First-principles data

Q: What does r²SCAN give for chalcopyrite AlCuSe2 (space group No. 122)?
A: The r2SCAN band gap at room temperature is 1.36 eV.
Experiment gives it a band gap of 2.7 eV (chalcopyrite, 298 K).